Simulation summary

Calculations on Ga7NP6 [I-4m2] with DFT (PBEsol) yield a formation energy per atom of -0.34 eV/atom.
With r2SCAN meta-GGA, we obtain for Rb3Tl3PtO8 [R-3m] a formation energy per atom of -1.09 eV/atom.
Calculations on Nb2Be17 [I4/mcm] with r2SCAN meta-GGA yield a formation energy per atom of 0.03 eV/atom.
With r2SCAN meta-GGA, we obtain for Pb3MgSe4 [R-3m] a formation energy per atom of -0.84 eV/atom.
Calculations on CuAgGa2 [R3m] with r2SCAN meta-GGA yield a formation energy per atom of 0.04 eV/atom.
Calculations on Zn4OTe2S [P-42m] with HSE06 hybrid DFT (remark: doubtful: it includes the strain energy of another functional's geometry) yield a formation energy per atom of -0.72 eV/atom.
Calculations on CaMgAg [Pnma] with r2SCAN meta-GGA yield a formation energy per atom of -0.27 eV/atom.
With HSE06 hybrid DFT, we obtain for Cd4ZnHgSe6 [Cm] a formation energy per atom of -0.70 eV/atom.